First-principles data

Q: What does DFT (r2SCAN) give for Al4Hf3C6 [R-3m]?
A: The density of states at the Fermi energy including spin-orbit interaction is 0.14 per eV per atom and the SOC-corrected cohesive energy is 6.62 eV per atom.

Task: estimate the r2SCAN + SOC result for Pd7MnAs2Te2 [I4/mmm].
Answer: magnetization due to electron spin 0.23 T

Task: estimate the hybrid DFT (HSE06) result for NpSe2BrCl [P-1].
Answer: theoretical E_gap 1.61 eV

Task: estimate the DFT (r2SCAN) result for NpNiBaS3 [Cmcm].
Answer: local magnetic moment on Ni -0.41 Bohr magnetons and local magnetic moment on Np 3.16 Bohr magnetons

Task: estimate the LDA+U result for the (110) facet of VGeO4 [I41md] (6.6 Å slab).
Answer: surface IP 7.19 eV

Q: What does DFT (r2SCAN) give for CaCu3O13P3 [P21/m]?
A: The EFG V_zz (Ca) is -1.59 ×10²¹ V/m², the EFG asymmetry (Ca) is 0.95, the absolute value of the nuclear quadrupole coupling constant of calcium is 1.57 MHz and the highest-frequency Ca NQR line is 0.303 MHz.

Q: What does DD-RSH-CAM give for a hydrogen interstitial defect in Bi3SbO7 [P-1]?
A: The transition level (+/−) above E_v is 3.41 eV and the transition level (+/−) below E_c is 0.77 eV.

Task: estimate the DFT (r2SCAN) result for GaGdGe2O7 [P21/c].
Answer: one-dimensional r.m.s. amplitude of vibration of gadolinium atoms at 0 K 0.031 angstrom, one-dimensional r.m.s. amplitude of vibration of gallium atoms at 0 K 0.036 angstrom, one-dimensional r.m.s. amplitude of vibration of germanium atoms at 0 K 0.034 angstrom and one-dimensional r.m.s. amplitude of vibration of oxygen atoms at 0 K 0.057 angstrom

Q: What does DFT-PBEsol give for RhIrBaO6 [P312] (ε_[0001] = -0.5%, uniaxial)?
A: The V/N is 14.6 Å^3/atom.

Q: What does r2SCAN+rVV10 with HSE06 band edges give for hexagonal MoSe2(0001)/trigonal La2O3(0001)?
A: The valence-band offset (film minus the substrate) is 0.905 eV and the conduction-band offset (film minus the substrate) is -2.97 eV.

Task: estimate the DFT (r2SCAN) result for Ca8Al [I4/mmm].
Answer: Al 3p orbital occupancy per atom 3.7 and Al 3p-band center vs. E_F (occupied states) -1.04 eV

Q: What does r2SCAN+rVV10 give for HgCuI2 [P2/m]?
A: The EFG V_zz (Cu) is 0.42 ×10²¹ V/m², the absolute value of the nuclear quadrupole coupling constant of copper is 2.21 MHz and the highest-frequency Cu NQR line is 1.12 MHz.

Task: estimate the hybrid DFT (HSE06) result for C4H5NO2S2 [P212121].
Answer: theoretical E_gap 3.98 eV

Q: What does r2SCAN+U give for Ni3V2O8 [Cmce] (at 300 K)?
A: The κ_L along a is 13 W/m-K, the lattice contribution to the b-axis thermal conductivity is 11 W/m-K and the lattice part of the thermal conductivity along c is 14 W/m-K.

Task: estimate the AM05 result for MoWAl10 [P312].
Answer: density of electronic states g(E) within roughly 0.4 eV on either side of the Fermi level 0.190 states/eV per atom

Task: estimate the MACE-MPA-0 (machine-learned potential) result for Cu6SnMoS8 [F-43m].
Answer: longitudinal wave speed c_L in a polycrystal 4.310 km s⁻¹, transverse elastic wave velocity in the polycrystal 2.143 km s⁻¹ and elastic Debye temperature θ_D 263.4 K

Task: estimate the GLLB-SC result for Zn2HgCdTe4 [Pm] (-2.4% equibiaxial strain in (001)).
Answer: electron band mass 0.07 m_e

Q: What does MVS give for the (11-20) facet of Zn2CdS2Se [R3m] (7.9 Å slab)?
A: The surface IP is 6.43 eV.

Q: What does r2SCAN with HSE06 band edges give for a sulfur-on-boron antisite defect in SrB2S4 [P21/c] (4e (0.27, 0.73, 0.82)) (remark: further charges may be stable)?
A: The ZPL position for hole capture by a center of charge -3 is 2.14 eV, the Franck-Condon shift d_FC for capture of a hole by a center of charge -3 is 0.52 eV, the average phonon energy for hole capture in charge state -3 is 33 meV, the Huang–Rhys factor (lower bound) for hole capture in the -3 charge state is 15.8, the classical energy barrier for hole capture by multiphonon emission at charge -3 is 1.27 eV and the PL band maximum ħω_max for radiative capture of a VBM hole in charge state -3 is 1.62 eV.

Task: estimate the DFT (r2SCAN) result for V2MnFeIr2Al2 [P-4m2].
Answer: density of states at the Fermi energy including spin-orbit interaction 0.23 per eV per atom and SOC-corrected cohesive energy 5.20 eV per atom

Q: What does r2SCAN+rVV10 give for Cu2TaSrAs3 [C2]?
A: The V/N is 22.2 Å^3/atom.

Q: What does r2SCAN+rVV10 give for C6H7NO3S [P21/c]?
A: The EFG V_zz (N) is 2.68 ×10²¹ V/m², the EFG asymmetry (N) is 0.29, the absolute value of the nuclear quadrupole coupling constant of nitrogen is 1.32 MHz, the highest-frequency N NQR line is 1.09 MHz, the EFG V_zz (S) is -0.96 ×10²¹ V/m² and the EFG asymmetry (S) is 0.92.

Task: estimate the DFT (r2SCAN) result for Hf2BN [R-3m].
Answer: V/N 12.4 Å^3/atom

Q: What does PET-OMat-S (machine-learned potential) give for CuNiBa [P-6m2]?
A: The formation energy is 0.07 eV per atom.

Q: What does r2SCAN+rVV10 give for I41/amd ZrSiO4(110) on C2/m In2Ge2O7(110)?
A: The work of interfacial separation is 1.39 J/m2, the minimum distance across the interface d_min is 2.03 angstrom and the interfacial dipole energy is 0.639 eV.

Task: estimate the r2SCAN+rVV10 result for MnYBa3S6 [R-3c].
Answer: ⟨q_Bader⟩(Ba) 1.48 e, ⟨q_Bader⟩(Y) 1.99 e, ⟨q_Bader⟩(Mn) 1.32 e and ⟨q_Bader⟩(S) -1.29 e

Task: estimate the DFT (r2SCAN) result for Sn3In3La2 [Pmmm].
Answer: In 5p orbital occupancy per atom 1.8, In 5p-band center vs. E_F (occupied states) -2.82 eV, Sn 5s orbital occupancy per atom 1.4, Sn 5s-band center vs. E_F (occupied states) -6.98 eV, Sn 5p orbital occupancy per atom 2.4 and Sn 5p-band center vs. E_F (occupied states) -2.49 eV

Task: estimate the DFT (r2SCAN) result for Sc2CS [R3m] (+1% equibiaxial strain in (0001)).
Answer: lowest zone-centre optic mode frequency (negative when imaginary) 202.3 cm⁻¹

Task: estimate the DFT (r2SCAN) result for Fr3YAs2O8 [P-3m1].
Answer: formation energy -2.16 eV per atom

Task: estimate the HISS result for the (001) facet of TlHg2WF6 [Immm] (9.7 Å slab).
Answer: electron work function 4.52 eV

Q: What does r2SCAN+rVV10 give for MgHgTe2 [Pmn21] (at 300 K)?
A: The median mean free path of heat carriers is 20 nm, the median group velocity v_g of the heat carriers is 1.4 km s⁻¹ and the τ_median of heat-conducting phonons is 13 ps.

Task: estimate the DFT (r2SCAN) result for Sn2Au3Pd2 [C2/m].
Answer: ρλ along the worst axis 17.6 ×10⁻¹⁶ Ω m²